Computed values

We ran r2SCAN on Y4Ni3Ag (Pmm2) and found that its electronic density of states at the Fermi level N(EF) is 0.71 per eV per atom.
When Bi1 Co1 O6 Te1 (P3̄1c) is calculated with r²SCAN+U shifted to the HSE06 gap, the ordinary refractive index at 589 nm is 2.35 and the refractive index along the c axis at 589 nm is 2.31.
We ran r2SCAN on ScMg2Sn (P4/mmm) and found that its absorptive part of the interband relative permittivity at 0.5 eV is 23, its absorptive part of the interband relative permittivity at 0.75 eV is 23, its absorptive part of the interband relative permittivity at 1 eV is 21, its absorptive part of the interband relative permittivity at 1.25 eV is 18, its absorptive part of the interband relative permittivity at 1.5 eV is 17 and its absorptive part of the interband relative permittivity at 2 eV is 18.
When the Si 2p3/2 level in stannite Cu₂ZnSiTe₄ is calculated with HSE06, the binding energy below the valence band edge is 100.54 eV.
We ran r2SCAN on a neutral Mo interstitial in K2MoO3S (C2/m) (28-atom cell, from the pure elements) and found that its defect formation energy is 3.87 eV.
We ran HSE06 on ScCoFeGe2 (I-4m2) (-2.25% biaxial strain in the (001) plane, other dimensions held) and found that its density of electronic states g(E) within roughly 0.2 eV on either side of the Fermi level is 0.321 states/eV per atom, its total energy per atom referenced to zero strain is 17.29 meV/atom and its average in-plane normal stress (+ tensile, − compressive) is -8.789 GPa.
When Sr₂RhCu₃Ge₄ (strontium rhodium copper germanide) (P4̄m2) is calculated with r2SCAN, the spectral width of the indefinite-permittivity range is 0.00 eV and the mean imaginary part of the interband dielectric function from 800 to 2500 nm is 35.
We ran r2SCAN on intermetallic MnFe (C2/m) and found that its electronic density of states at the Fermi level N(EF) is 0.65 per eV per atom.
We ran r2SCAN on intermetallic MgYPdAg (F4̄3m) and found that its compression modulus is 83 GPa.
We ran r2SCAN on Sr₂Cu₄AuGe₃ (strontium copper gold germanide) (P4̄m2) and found that its occupation n_3d per Cu atom is 9.7, its occupied Cu 3d band center relative to the Fermi level is -3.12 eV, its occupation n_5d per Au atom is 9.8, its occupied Au 5d band center relative to the Fermi level is -4.87 eV, its occupation n_4s per Ge atom is 1.6 and its occupied Ge 4s band center relative to the Fermi level is -8.54 eV.
When C₆H₅AsN₂S₂ (P1̄) is calculated with r²SCAN with spin–orbit coupling, the spin splitting ΔEVB is 0.00 meV, the valence-band linear Rashba/Dresselhaus spin-splitting coefficient is 0.00 eV Å, the energy separation of the spin-split conduction bands is 0.00 meV and the conduction band spin splitting parameter αc is 0.00 eV Å.
We ran r2SCAN on GaTaSe2 (P-6m2) and found that its magnitude of the Ta quadrupole coupling constant is 846 MHz, its highest NQR transition frequency for Ta is 181 MHz, its electric field gradient Vzz at Se is 2.40 ×10²¹ V/m² and its selenium electric field gradient (EFG) asymmetry parameter is 0.00.
We ran GFN1-xTB (tight binding) on WC-type ZrSe and found that its atomic volume is 22.2 Å³ per atom.
When Rb2Nb3Cl9 (C2/m) (at 300 K) is calculated with r²SCAN+rVV10, the median mean free path (MFP) of heat-conducting phonons is 9.2 nm, the median group speed of heat-conducting phonon modes is 1.3 km/s and the median τph (heat carriers) is 5.9 ps.
We ran r²SCAN+rVV10 on K3Ac3NpS8 (R-3m) and found that its largest local spin moment inside an integration sphere is 2.96 Bohr magnetons.
When ZnMoS₄ (zinc molybdenum sulfide) (P2/c) is calculated with PET-MAD-S 1.6 (machine-learned potential), the frequency of the lowest Γ-point optical mode (negative values denote imaginary frequencies) is 36.36 cm-1.
When Sc4ON3 (Pm-3m) is calculated with r2SCAN, the unscreened free-carrier plasma energy ħω_p is 4.51 eV, the energy of the lowest-lying plasmon is 1.82 eV, the transparency window width above the plasmon energy is 0.78 eV, the solar-weighted absorptance of an optically thick sample is 51 %, the visible transmittance T_vis at a film thickness of 10 nm is 93 % and the mean imaginary part of the interband dielectric function from 800 to 2500 nm is 3.2.
When B2AsP (Cm) is calculated with PBEsol, the atomic volume is 12.5 Å³ per atom.
We ran r2SCAN on intermetallic Y₂PdPt₂ (P4/mbm) and found that its average Y Bader charge is 1.80 e, its average Pd Bader charge is -0.67 e and its average Pt Bader charge is -1.47 e.
We ran r2SCAN on Hf1 Li1 O5 P1 (C2/c) and found that its atomic volume is 12.4 Å³ per atom.
We ran r2SCAN on intermetallic MgHfPtZn (F4̄3m) and found that its unit cell dimension a is 6.463 Å, its density is 11.40 g/cm³, its mean distance to the closest neighbouring atom is 2.799 Å, its distance from hafnium to the closest atom in its first coordination shell is 2.799 Å and its distance from Hf to its farthest first-shell neighbor is 2.799 Å.
We ran RPBE on CaPtCu4 (Cmmm) (slab: large) (remark: −0.30 eV and −0.27 eV on other faces) and found that its E_ads(O) from RPBE is -1.168 eV.
We ran r²SCAN+rVV10 with HSE06 band edges on BaSb₂O₆ (101̄2) grown on Si (100) and found that its valence band offset (film relative to the substrate) is -3.76 eV and its conduction band offset (film relative to the substrate) is -0.01 eV.
When double perovskite Ca₂InSbO₆ is calculated with r2SCAN, the Sb–O nearest-neighbor distance is 1.99 Å, the In–O nearest-neighbor distance is 2.15 Å and the Ca–O nearest-neighbor distance is 2.32 Å.